{"compound": "monoclinic HfO₂", "space_group": "P2₁/c, monoclinic", "system": "magnesium–nitrogen complex (Mg_Hf–N_O)", "method": "PBE0", "remark": "Mg_Hf–N_O(+3) has rearranged away from the named sites; the host may rearrange around N_O(+3)", "binding energy (positive if they attract) (Mg_Hf(0) + N_O(+3) → Mg_Hf–N_O(+3)) [eV]": 3.32}
{"compound": "4H-SiC", "space_group": "P63mc", "system": "B on C's site next to interstitial C", "method": "HSE06", "remark": "B_C–C_i(+1) has rearranged away from the named sites", "binding energy (positive if they attract) (Fermi level at mid-gap) [eV]": 2.94}
{"compound": "diamond cubic Si", "space_group": "Fd-3m", "system": "Se on Si's site next to Sn on Si's site", "method": "HSE06", "binding energy (positive if they attract) (Se_Si(+2) + Sn_Si(0) → Se_Si–Sn_Si(+2)) [eV]": 0.34, "binding energy (positive if they attract) (Se_Si(+1) + Sn_Si(0) → Se_Si–Sn_Si(+1)) [eV]": 0.28, "binding energy (positive if they attract) (Se_Si(0) + Sn_Si(0) → Se_Si–Sn_Si(0)) [eV]": 0.23}
{"compound": "zinc-blende GaSb", "space_group": "F-43m", "system": "Si on Sb's site next to Zn on Ga's site", "method": "HSE06", "binding energy (positive if they attract) (Fermi level at the valence band's top) [eV]": -0.44, "binding energy (positive if they attract) (Fermi level at mid-gap) [eV]": -0.44, "binding energy (positive if they attract) (Fermi level at the conduction band's bottom) [eV]": -0.44, "binding energy (positive if they attract) (between neutral defects) [eV]": -0.44}
{"compound": "alpha-GaN", "system": "aluminum–oxygen complex (Al_Ga–O_N)", "method": "HSE06", "binding energy (positive if they attract) (Fermi level at the valence band's top) [eV]": 0.07, "binding energy (positive if they attract) (Fermi level at mid-gap) [eV]": 0.07, "binding energy (positive if they attract) (Fermi level at the conduction band's bottom) [eV]": 0.07, "binding energy (positive if they attract) (between neutral defects) [eV]": 0.07}
{"compound": "HfZrO4", "space_group": "Pc", "system": "Sr on Hf's site next to Sr on Hf's site, an ordered alloy", "method": "HSE06", "remark": "the host may rearrange around Sr_Hf–Sr_Hf(+1); a lower state of Sr_Hf–Sr_Hf(+1) may be missing; the host may rearrange around Sr_Hf(+1)", "binding energy (positive if they attract) (Sr_Hf(0) + Sr_Hf(+1) → Sr_Hf–Sr_Hf(+1)) [eV]": 0.76}
{"compound": "zinc-blende SiGe", "space_group": "F-43m", "system": "B on Ge's site next to C on Si's site, an ordered alloy", "method": "r2SCAN", "remark": "B_Ge–C_Si(-1) can rearrange into a lower defect; C_Si(0) can rearrange into a lower defect", "binding energy (positive if they attract) (B_Ge(-1) + C_Si(0) → B_Ge–C_Si(-1)) [eV]": -0.60}
{"compound": "diamond-cubic Ge", "space_group": "Fd-3m", "system": "C on Ge's site next to P on Ge's site", "method": "HSE06", "binding energy (positive if they attract) (Fermi level at the valence band's top) [eV]": -0.46, "binding energy (positive if they attract) (Fermi level at mid-gap) [eV]": -0.46, "binding energy (positive if they attract) (Fermi level at the conduction band's bottom) [eV]": 0.06, "binding energy (positive if they attract) (between neutral defects) [eV]": -0.13}
{"compound": "hafnon (HfSiO₄)", "system": "fluorine–phosphorus complex (F_O–P_Si)", "method": "HSE06", "remark": "some electrons of F_O–P_Si(-6) may be the host's own; F_O–P_Si(-6) may not be converged; the host may rearrange around F_O–P_Si(-6); the host may rearrange around F_O(-1); some electrons of P_Si(-5) may be the host's own; P_Si(-5) may not be converged", "binding energy (positive if they attract) (F_O(-1) + P_Si(-5) → F_O–P_Si(-6)) [eV]": 1.39}
{"compound": "wurtzite AlN", "space_group": "P63mc", "system": "Be on Al's site next to Zn on Al's site", "method": "HSE06", "binding energy (positive if they attract) (Fermi level at the valence band's top) [eV]": 0.17, "binding energy (positive if they attract) (Fermi level at mid-gap) [eV]": -0.53, "binding energy (positive if they attract) (Fermi level at the conduction band's bottom) [eV]": -0.53, "binding energy (positive if they attract) (between neutral defects) [eV]": 0.16}
{"compound": "A-La₂O₃", "system": "yttrium–hydrogen complex (Y_La–Hᵢ)", "method": "HSE06", "binding energy (positive if they attract) (Fermi level at the host's own trapped hole's level) [eV]": 0.11, "binding energy (positive if they attract) (Fermi level at mid-gap) [eV]": 0.25}
{"compound": "beta-Ga₂O₃", "system": "carbon–nitrogen complex (C_O–N_O)", "method": "HSE06", "remark": "the host may rearrange around C_O(+2)", "binding energy (positive if they attract) (C_O(+2) + N_O(-1) → C_O–N_O(+1)) [eV]": 2.71}